First-principles data

We ran PBE on a CsRh<sub>2</sub>Si<sub>2</sub>(001) slab in I4/mmm and found that its surface energy γ is 0.27 J m-2.